Simulation summary

At the DFT (r2SCAN) level, tetragonal Mo2WAl in P4/mmm shows a cell volume V of 61.92 Å³ and a number of atoms in the cell of 4. At the r2SCAN+rVV10 level, Hg2Cd3TeS4 in I-4m2 shows a cell volume of 538.2 Å³ and a number of formula units Z of 2. According to DFT (r2SCAN), monoclinic Pd2SnGe in P2_1/c has a unit cell volume (16 atoms) of 284.6 Å³. According to PET-OMAD-S (machine-learned potential), orthorhombic AgInSeTe in I2_12_12_1 has a unit cell volume (Z = 4) of 481.6 Å³. According to SevenNet-l3i5 (machine-learned potential), La2ScAlO6 in R-3 has a conventional cell volume (hexagonal axes) of 370.2 Å³ and a number of atoms in the cell of 30. According to vdW-DF3-opt1, KInTe2 in I-4m2 has a unit cell volume of 282.0 Å³ and a number of atoms in the cell of 8. At the DFT (LDA) level, C15 ZrMo2 shows a volume of the conventional unit cell (Z = 8) of 419.8 Å³ and a volume per atom of 17.49 Å³. At the DFT (PBE) level, tetragonal CsBF4 in P4/nmm shows a unit cell volume (12 atoms) of 220.7 Å³ and a volume per atom of 18.39 Å³. According to DFT (PBE), monoclinic PdFe3 in C2/m (remark: not the ground state) has a volume of the conventional unit cell of 99.87 Å³ and a number of formula units Z of 2. According to PET-OMat-S (machine-learned potential), tetragonal MnRuAl in P4/nmm has a cell volume V (6 atoms) of 75.67 Å³. According to r2SCAN+rVV10, orthorhombic Bi2O3 in Pmn2_1 has a volume of the conventional unit cell (Z = 2) of 185.4 Å³. According to hybrid DFT (HSE06), orthorhombic SrB4O7 in Pmn2_1 has a conventional cell volume (Z = 2) of 200.9 Å³ and a volume per atom of 8.370 Å³.